Computed values

Crystal & Space group & Case & Theory & Remark & Result \\
\hline
Rb3KU2Te6 & C2/m & - & r2SCAN+rVV10 & - & convex hull distance ΔE_hull 17 meV/atom; cohesive energy per atom 3.74 eV atom⁻¹; D_calc 5.35 g cm⁻³ \\
SrBiO3 & C2/c & holes & r2SCAN + spin-orbit coupling & The undoped crystal's own electrons and holes change the coefficient by 10 μV/K or more up to 10¹⁸ per cm³ at 600 K and up to 10¹⁹ at 900 K, and the second set's often at heavier doping and lower temperature too. Those values, of which some even have their sign reversed, hang on the gap, and on giving electrons and holes the same relaxation time. r2SCAN usually makes a gap too narrow. HSE06 gives these bands a gap of 1.29 eV & 600 K Seebeck coefficient when doped to 1e+18 carriers per cubic centimeter 717 μV/K; 600 K Seebeck coefficient when doped to 1e+19 carriers per cubic centimeter 529 μV/K; 600 K Seebeck coefficient when doped to 1e+20 carriers per cubic centimeter 331 μV/K; 600 K Seebeck coefficient when doped to 1e+21 carriers per cubic centimeter 131 μV/K \\